DFT results

ZrCl4 [P2/c] / DFT-LDA / volume of the conventional unit cell (10 atoms) 246.3 Å³